Computed values

1. tetragonal AuGaSe₂ [P4₂/m]: LDA (remark: doubtful: it relaxed to a cell whose proportions differ from the given one's by over 8%) unit-cell volume 214.0 Å³, number of formula units Z 2
2. monoclinic Zr₂SiGe [P2₁/m]: PET-OMAD-S (machine-learned potential) unit-cell volume 142.4 Å³, number of formula units Z 2
3. orthorhombic Ti₂CN [Imm2]: PBE unit-cell volume (Z = 2) 82.67 Å³
4. KGaS2 [R-3m]: r2SCAN unit-cell volume (hexagonal axes, 12 atoms) 254.5 Å³
5. tetragonal SbGaO₂S [P4mm]: GAM unit-cell volume 82.67 Å³, number of atoms in the cell 5
6. monoclinic Mg₁₀Al₃In [Cm]: PET-MAD-S 1.6 (machine-learned potential) unit-cell volume 603.4 Å³, number of formula units Z 2, volume per atom 21.55 Å³
7. orthorhombic PtVO₄ [Cmmm]: HSE06 unit-cell volume 122.3 Å³, number of formula units Z 2, volume per atom 10.19 Å³
8. rhombohedral Al₇P₄As₃ [R3m]: PBEsol unit-cell volume (hexagonal axes, 42 atoms) 900.8 Å³
9. hexagonal Hf₂GaC [P6₃/mmc]: r2SCAN unit-cell volume 129.7 Å³, number of atoms in the cell 8, volume per atom 16.21 Å³
10. orthorhombic Hf₃Mn₂Al₆ [Pmmn]: r2SCAN unit-cell volume (Z = 2) 367.8 Å³
11. MgCdTe2 [Cm]: r2SCAN+rVV10 unit-cell volume 1088 Å³, number of formula units Z 8
12. triclinic Ca₂MgTl₄Al₂ [P1]: PBEsol unit-cell volume (Z = 1) 222.4 Å³, volume per atom 24.72 Å³
13. hexagonal CaFe₂AlC₃ [P6₃/mmc]: PBE unit-cell volume 159.2 Å³, number of atoms in the cell 14
14. Cd4HgSeTe4 [Imm2]: r2SCAN unit-cell volume 680.0 Å³, number of formula units Z 2
15. rhombohedral CdCo₃O₄ [R3̄m]: PET-OMat-S (machine-learned potential) (remark: not the ground state) unit-cell volume (hexagonal axes, 24 atoms) 258.3 Å³
16. rhombohedral Sc₂S₂Se [R3̄m]: vdW-DF-cx unit-cell volume (hexagonal axes) 329.9 Å³, number of atoms in the cell 15